LaYAl in P-6m2; r2SCAN (remark: metallic, and in good metals electrons carry most of the heat); K/G: 1.61; longitudinal acoustic velocity: 4.18 km/s; vt: 2.44 km/s; average sound speed v_avg: 2.70 km/s; characteristic Debye temperature Θ: 263 K; glass limit of κ_lat: 0.54 W m-1 K-1
PbTe₃ in P4/mmm, no. 123; r²SCAN+rVV10 (remark: metallic, and in good metals electrons carry most of the heat); K/G: 3.60; longitudinal acoustic velocity: 3.02 km/s; vt: 1.36 km/s; average sound speed v_avg: 1.53 km/s; characteristic Debye temperature Θ: 142 K; glass limit of κ_lat: 0.31 W m-1 K-1
HgCd(SCN)₄ (cadmium mercury thiocyanate) in I-4, no. 82; r2SCAN; K/G: 2.04; longitudinal acoustic velocity: 2.19 km/s; vt: 1.19 km/s; average sound speed v_avg: 1.33 km/s; characteristic Debye temperature Θ: 145 K; glass limit of κ_lat: 0.34 W m-1 K-1
La₃Rh₇Zn₂ in R-3m, no. 166; r2SCAN (remark: metallic, and in good metals electrons carry most of the heat); K/G: 3.22; longitudinal acoustic velocity: 4.59 km/s; vt: 2.15 km/s; average sound speed v_avg: 2.42 km/s; characteristic Debye temperature Θ: 276 K; glass limit of κ_lat: 0.72 W m-1 K-1
NbS₂Br₂ in P-1, no. 2; r²SCAN+rVV10; K/G: 1.71; longitudinal acoustic velocity: 3.33 km/s; vt: 1.91 km/s; average sound speed v_avg: 2.12 km/s; characteristic Debye temperature Θ: 217 K; glass limit of κ_lat: 0.47 W m-1 K-1
C6H4BO2Br in C2/c; r²SCAN+rVV10; K/G: 2.54; longitudinal acoustic velocity: 2.88 km/s; vt: 1.46 km/s; average sound speed v_avg: 1.64 km/s; characteristic Debye temperature Θ: 216 K; glass limit of κ_lat: 0.63 W m-1 K-1
Y₃NbPd₁₂ in P4/mmm, no. 123; r2SCAN (remark: metallic, and in good metals electrons carry most of the heat); K/G: 2.13; longitudinal acoustic velocity: 4.92 km/s; vt: 2.64 km/s; average sound speed v_avg: 2.95 km/s; characteristic Debye temperature Θ: 344 K; glass limit of κ_lat: 0.87 W m-1 K-1
C₆H₁₁O₅N in P1, no. 1; r²SCAN+rVV10; K/G: 2.20; longitudinal acoustic velocity: 4.85 km/s; vt: 2.58 km/s; average sound speed v_avg: 2.88 km/s; characteristic Debye temperature Θ: 432 K; glass limit of κ_lat: 1.4 W m-1 K-1
Sc₆Cu₅Ag in Cmmm, no. 65; r2SCAN (remark: metallic, and in good metals electrons carry most of the heat); K/G: 2.33; longitudinal acoustic velocity: 5.19 km/s; vt: 2.71 km/s; average sound speed v_avg: 3.03 km/s; characteristic Debye temperature Θ: 348 K; glass limit of κ_lat: 0.88 W m-1 K-1
ScNbSi₂O₈ in I-4m2, no. 119; r2SCAN; K/G: 2.07; longitudinal acoustic velocity: 9.40 km/s; vt: 5.10 km/s; average sound speed v_avg: 5.69 km/s; characteristic Debye temperature Θ: 777 K; glass limit of κ_lat: 2.3 W m-1 K-1
Ni2BiTe in P-6m2; r2SCAN (remark: metallic, and in good metals electrons carry most of the heat); K/G: 2.53; longitudinal acoustic velocity: 4.00 km/s; vt: 2.03 km/s; average sound speed v_avg: 2.28 km/s; characteristic Debye temperature Θ: 255 K; glass limit of κ_lat: 0.64 W m-1 K-1
CuCoAlSe₄ in P4₁22, no. 91; r2SCAN (remark: metallic, and in good metals electrons carry most of the heat); K/G: 2.82; longitudinal acoustic velocity: 4.72 km/s; vt: 2.32 km/s; average sound speed v_avg: 2.60 km/s; characteristic Debye temperature Θ: 290 K; glass limit of κ_lat: 0.73 W m-1 K-1
La₃Y₄S₈ in C2/m, no. 12; r2SCAN (remark: metallic, and in good metals electrons carry most of the heat); K/G: 1.73; longitudinal acoustic velocity: 5.45 km/s; vt: 3.11 km/s; average sound speed v_avg: 3.46 km/s; characteristic Debye temperature Θ: 354 K; glass limit of κ_lat: 0.77 W m-1 K-1
Ni₂PdGa₂ in P4/mbm, no. 127; r2SCAN (remark: metallic, and in good metals electrons carry most of the heat); K/G: 3.17; longitudinal acoustic velocity: 5.04 km/s; vt: 2.38 km/s; average sound speed v_avg: 2.67 km/s; characteristic Debye temperature Θ: 340 K; glass limit of κ_lat: 0.99 W m-1 K-1
CaZn₂Al in Cmcm, no. 63; r2SCAN (remark: metallic, and in good metals electrons carry most of the heat); K/G: 1.51; longitudinal acoustic velocity: 5.18 km/s; vt: 3.07 km/s; average sound speed v_avg: 3.40 km/s; characteristic Debye temperature Θ: 377 K; glass limit of κ_lat: 0.87 W m-1 K-1
CaAuSi₂ in P2₁/m, no. 11; r2SCAN (remark: metallic, and in good metals electrons carry most of the heat); K/G: 1.87; longitudinal acoustic velocity: 4.92 km/s; vt: 2.75 km/s; average sound speed v_avg: 3.06 km/s; characteristic Debye temperature Θ: 338 K; glass limit of κ_lat: 0.80 W m-1 K-1